Simulation summary

TiFeBe2Ge [I4/mmm]
functional: r2SCAN meta-GGA
net moment: 2.38 μB/formula unit

LiMgSCl [P4/nmm]
functional: r2SCAN meta-GGA
magnetic moment: 0.00 μB/formula unit

Ti2SnO6 [C2/c]
functional: r2SCAN meta-GGA
net moment per formula unit: 0.00 μB

CaPr2 [I4/mmm]
functional: r2SCAN meta-GGA
remark: 4f moments left out; the magnetic order is undecided
total magnetization: 0.05 μB per formula unit

LuCo3B2 [P6/mmm]
functional: r2SCAN+D4
magnetic moment: 0.27 μB/formula unit

YPtCu4 [F-43m]
functional: r2SCAN meta-GGA
total magnetic moment per formula unit: 0.00 μB

ullmannite-type IrSbSe
functional: DFT (PBE)
net magnetic moment: 0.00 μB per formula unit

RbCuPdSe5 [P21/m]
functional: r2SCAN+rVV10
net moment m per formula unit: 0.00 μ_B

KPdI4 [Pmmm]
functional: r2SCAN+rVV10
magnetic moment: 0.00 μB per formula unit

TaCo2Ga [Fm-3m]
functional: r2SCAN meta-GGA
total magnetic moment per formula unit: 2.0 μB

Li7N2Br [Cmmm]
functional: r2SCAN+rVV10
total magnetization: 0.00 μB per formula unit

K3Ca2VO6 [Fddd]
functional: PBE+U
net magnetic moment: 0.00 μB per formula unit

YBiWO6 [C2]
functional: r2SCAN meta-GGA
net moment m per formula unit: 0.00 μ_B

TaCoMo [P3m1]
functional: DFT (PBE)
remark: another spin order may be lower
magnetic moment per formula unit: 2.04 μB

Ca5Ga2As6 [Pbam]
functional: r2SCAN meta-GGA
magnetic moment per formula unit: 0.00 μB

Au2Ti4N3 [P-3m1]
functional: DFT (PBEsol)
total magnetic moment: 0.00 μB per formula unit

Ni3Mo2N4 [R-3m]
functional: r2SCAN meta-GGA
net moment per formula unit: 0.00 μB

Mn21B6As2 [Fm-3m]
functional: DFT (PBE)
remark: another spin order may be lower
net magnetic moment: 17.95 μB/formula unit

HgTa2O6 [Pbcn]
functional: HSE06 hybrid DFT
magnetic moment per formula unit: 0.00 μB

NaCaAsO4 [Pnma]
functional: r2SCAN meta-GGA
net magnetic moment: 0.00 μB per formula unit

GaAm3O6 [Cmc2_1]
functional: r2SCAN meta-GGA
total magnetic moment: 18.0 μB per formula unit

NaAl2F7 [I4/mmm]
functional: r2SCAN meta-GGA
total magnetic moment: 0.00 μB/formula unit

CsTlMoCl6 [P312]
functional: r2SCAN+U+rVV10
total magnetization: 0.00 μB per formula unit

BaSr2Cr3O9 [P1]
functional: r2SCAN meta-GGA
remark: another spin order may be lower
total magnetic moment: 6.0 μB/formula unit